DFT results

Q: What does DFT (r2SCAN) give for tetragonal Ni₃CuAl₄ (space group P4/mmm)?
A: The absorptive part ε2 of the interband dielectric function averaged from 800 to 2500 nm is 13.

Task: estimate the r2SCAN+rVV10 result for SrSnP (space group P4/nmm).
Answer: absorptive part ε2 of the interband dielectric function averaged from 800 to 2500 nm 4.6

Q: What does DFT (r2SCAN) give for orthorhombic SrAg₅Se₄ (space group Immm)?
A: The absorptive part ε2 of the interband dielectric function averaged from 800 to 2500 nm is 5.7.

Task: estimate the DFT (r2SCAN) result for orthorhombic Zr₄ZnC₂ (space group Cmcm).
Answer: absorptive part ε2 of the interband dielectric function averaged from 800 to 2500 nm 28

Q: What does r2SCAN+rVV10 give for Sr3Au4Bi2 (space group C2/m)?
A: The absorptive part ε2 of the interband dielectric function averaged from 800 to 2500 nm is 15.

Task: estimate the DFT (r2SCAN) result for CaMnFeP2 (space group I-4m2).
Answer: absorptive part ε2 of the interband dielectric function averaged from 800 to 2500 nm 18

Task: estimate the DFT (r2SCAN) result for MgRhAuZn (space group Pmmm).
Answer: absorptive part ε2 of the interband dielectric function averaged from 800 to 2500 nm 29

Task: estimate the DFT (r2SCAN) result for Sc2NiPt2Cu (space group Ibam).
Answer: absorptive part ε2 of the interband dielectric function averaged from 800 to 2500 nm 43

Task: estimate the DFT (r2SCAN) result for YPd6Si4 (space group P-6m2).
Answer: absorptive part ε2 of the interband dielectric function averaged from 800 to 2500 nm 35

Task: estimate the DFT (r2SCAN) result for orthorhombic CoPd (space group Cmmm).
Answer: absorptive part ε2 of the interband dielectric function averaged from 800 to 2500 nm 34

Task: estimate the DFT (r2SCAN) result for BaSrPd2 (space group Amm2).
Answer: absorptive part ε2 of the interband dielectric function averaged from 800 to 2500 nm 25

Task: estimate the DFT (r2SCAN) result for SrMgIr2Si (space group P4/nmm).
Answer: absorptive part ε2 of the interband dielectric function averaged from 800 to 2500 nm 26

Q: What does DFT (r2SCAN) give for hexagonal Hf₄CuAlN₂ (space group P-6m2)?
A: The absorptive part ε2 of the interband dielectric function averaged from 800 to 2500 nm is 33.

Q: What does DFT (r2SCAN) give for La3Au2Zn2Si4 (space group Immm)?
A: The absorptive part ε2 of the interband dielectric function averaged from 800 to 2500 nm is 24.

Q: What does DFT (r2SCAN) give for orthorhombic Ca₃GaAlSn₂ (space group Imm2)?
A: The absorptive part ε2 of the interband dielectric function averaged from 800 to 2500 nm is 8.8.

Q: What does DFT (r2SCAN) give for Mg2Co3Sn (space group R-3m)?
A: The absorptive part ε2 of the interband dielectric function averaged from 800 to 2500 nm is 37.